At the r2SCAN level, Mg2CdZnO4 (I-42m) shows an E_above_hull of 99 meV/atom, a cohesive energy (E_coh) of 4.28 eV atom⁻¹ and a density ρ of 4.71 g/cm³.
According to r2SCAN+rVV10, Li2PaTe3 (C2/m, monoclinic) has an E_above_hull of 6 meV/atom, a cohesive energy (E_coh) of 4.04 eV atom⁻¹, a density ρ of 6.07 g/cm³ and a ΔE_f with SOC of -1.101 eV atom⁻¹.
At the r2SCAN level, K3Ba2PuO6 (C2/m) shows an E_above_hull of 0.0 meV/atom, a cohesive energy (E_coh) of 4.76 eV atom⁻¹, a density ρ of 5.29 g/cm³ and a ΔE_f with SOC of -2.545 eV atom⁻¹.
At the r2SCAN+rVV10 level, MnZrS4 (P2/m, monoclinic) shows an E_above_hull of 106 meV/atom, a cohesive energy (E_coh) of 4.85 eV atom⁻¹ and a density ρ of 3.72 g/cm³.
According to r2SCAN, Mg3HgO4 (Pmn2_1, orthorhombic) has an E_above_hull of 128 meV/atom, a cohesive energy (E_coh) of 4.32 eV atom⁻¹, a density ρ of 5.36 g/cm³ and a ΔE_f with SOC of -2.204 eV atom⁻¹.
At the r2SCAN+rVV10 level, CaCuScTe3 (C2/m, monoclinic) shows an E_above_hull of 83 meV/atom, a cohesive energy (E_coh) of 4.19 eV atom⁻¹, a density ρ of 5.49 g/cm³ and a ΔE_f with SOC of -1.168 eV atom⁻¹.
At the r2SCAN+rVV10 level, MgSbO2Cl (P2_1/m, monoclinic) shows an E_above_hull of 12 meV/atom, a cohesive energy (E_coh) of 4.36 eV atom⁻¹, a density ρ of 4.43 g/cm³ and a ΔE_f with SOC of -2.024 eV atom⁻¹.
At the r2SCAN+rVV10 level, TlAg2AsCl6 (R3) shows an E_above_hull of 69 meV/atom, a cohesive energy (E_coh) of 2.77 eV atom⁻¹, a density ρ of 4.55 g/cm³ and a ΔE_f with SOC of -0.789 eV atom⁻¹.